Computed values

formula  space group  functional  result
Cs3TlF6  I4/mmm, #139  r2SCAN  electron mass m* in the basal (ab) plane 0.68 m0; electron effective mass along [001] 0.74 m0
CdIn2GeAs4  I-42m, #121  r²SCAN+rVV10  electron mass m* in the basal (ab) plane 0.026 m0; electron effective mass along [001] 0.019 m0
LiTlOsBr6  P-31c, #163  r²SCAN+rVV10  electron mass m* in the basal (ab) plane 14 m0; electron effective mass along [001] 39 m0
Cu2NiAsO6  C2/c, #15  r²SCAN+U  electron m* (∥ b) 2.9 m0; electron effective mass in a direction tilted 30 degrees from the perpendicular to the ab plane 7.8 m0; effective electron mass at 4° to the [101] direction 20 m0
K2GeBr2Cl2  I4/mmm, #139  r²SCAN+rVV10  electron mass m* in the basal (ab) plane 0.21 m0; electron effective mass along [001] 6.5 m0
Li2PbSnSeS3  Cm, #8  r2SCAN  electron effective mass at 2° from the normal to the bc plane 0.29 m0; electron m* (∥ b) 0.73 m0; effective mass of electrons at an angle of 2° to the crystallographic c axis 1.5 m0
Li2ZnSiSe4  I-4, #82  r2SCAN  electron mass m* in the basal (ab) plane 0.57 m0; electron effective mass along [001] 1.6 m0
NaAgTcF6  P-31c  r2SCAN  electron mass m* in the basal (ab) plane 43 m0; electron effective mass along [001] 20 m0
Bi4Po3S3  R3m, #160  r²SCAN+rVV10  electron mass m* in the basal (ab) plane 0.21 m0; electron effective mass along [001] 0.34 m0
Rb4Re6S13  C2/c  r²SCAN+rVV10  effective electron mass at 11° to the [10−1] direction 1.2 m0; electron m* (∥ b) 2.5 m0; effective electron mass at 10° to the [101] direction 2.9 m0
C14H14CdN2O5S2  C2/c  r²SCAN+rVV10  electron effective mass at 9° from the normal to the bc plane 2.1 m0; electron m* (∥ b) 2.5 m0; effective mass of electrons at an angle of 9° to the crystallographic c axis 7.8 m0
Cs2GeOSeS  C2/m, #12  r²SCAN+rVV10  effective mass of electrons at an angle of 8° to the crystallographic c axis 0.30 m0; electron effective mass at 8° from the normal to the bc plane 0.52 m0; electron m* (∥ b) 0.81 m0
PbHF3  P2_1/m, #11  r2SCAN  electron m* (∥ b) 0.94 m0; electron mass 7° off the a-axis 0.95 m0; electron effective mass in a direction tilted 7 degrees from the perpendicular to the ab plane 1.5 m0
Sr4Ti3MoO12  C2/m, #12  r²SCAN+U  electron m* (∥ b) 0.51 m0; me* (⊥ ab) 0.52 m0; me*[100] 9.8 m0
CuSO3  C2/m, #12  r²SCAN+rVV10  electron m* (∥ b) 3.8 m0; effective mass of electrons in the [101] direction 5.9 m0; effective electron mass at 4° to the [10−1] direction 20 m0
RbGeH2  C2, #5  r²SCAN+rVV10  effective mass of electrons at an angle of 2° to the crystallographic c axis 0.34 m0; electron m* (∥ b) 0.45 m0; electron effective mass at 2° from the normal to the bc plane 0.57 m0
Rb2BaZn2O4  C2/m  r2SCAN  effective electron mass at 19° to the [101] direction 0.31 m0; electron m* (∥ b) 0.47 m0; effective electron mass at 2° to the [10−1] direction 0.49 m0
AcZnSbO5  C2/c, #15  r2SCAN  effective mass of electrons at an angle of 7° to the crystallographic c axis 0.35 m0; conduction-band effective mass normal to that direction 0.32 m0
BaLaCuS3  Pnma  r2SCAN  electron m* (∥ b) 0.51 m0; me*[100] 1.0 m0; electron effective mass along [001] 1.8 m0
K2CrCl3F  Immm, #71  r²SCAN+U  electron m* (∥ b) 1.6 m0; me*[100] 2.8 m0; electron effective mass along [001] 12 m0
B2TeO6  P2_1/c, #14  r2SCAN  electron mass 3° off the a-axis 0.65 m0; electron m* (∥ b) 2.2 m0; electron effective mass in a direction tilted 3 degrees from the perpendicular to the ab plane 4.6 m0
YbMoO4Cl  P-1, #2  r2SCAN  effective electron mass at 5° to the [011] direction 30 m0; effective electron mass at 12° to the [01−1] direction 49 m0
CoTiWO6  P-31c, #163  r²SCAN+U  electron mass m* in the basal (ab) plane 3.4 m0; electron effective mass along [001] 4.3 m0
C4H12N18O4Zn  P2_1/c, #14  r²SCAN+rVV10  electron effective mass along [001] 4.7 m0; electron m* (∥ b) 12 m0
Y(SH)2I  P2_1/m, #11  r²SCAN+rVV10  electron m* (∥ b) 0.45 m0; effective electron mass at 12° to the [10−1] direction 1.0 m0; effective electron mass at 11° to the [101] direction 1.4 m0
Cs3NaMo2O8  P-3m1, #164  r2SCAN  electron mass m* in the basal (ab) plane 11 m0; electron effective mass along [001] 4.1 m0
CaSnN2  R-3m, #166  r2SCAN  electron mass m* in the basal (ab) plane 0.20 m0; electron effective mass along [001] 0.23 m0
TlRuBr6  C2/m, #12  r²SCAN+rVV10  effective electron mass at 8° to the [10−1] direction 2.6 m0; effective electron mass at 8° to the [101] direction 4.5 m0; electron m* (∥ b) 5.1 m0
MgVSiO5  P1, #1  r²SCAN+U  electron effective mass along [001] 1.7 m0; electron mass 13° off the a-axis 26 m0
Zn2Cr5(PO4)6  P-1, #2  r²SCAN+U  electron mass 2° off the a-axis 1.9 m0; effective electron mass at 14° to the [111] direction 20 m0
Rb3GeSe3  C2/m, #12  r²SCAN+rVV10  effective mass of electrons at an angle of 8° to the crystallographic c axis 0.51 m0; electron m* (∥ b) 0.68 m0; electron effective mass at 8° from the normal to the bc plane 0.96 m0
C10H14ClN5O4  P2_1/m, #11  r²SCAN+rVV10  effective electron mass at 13° to the [10−1] direction 6.2 m0; effective electron mass at 5° to the [101] direction 11 m0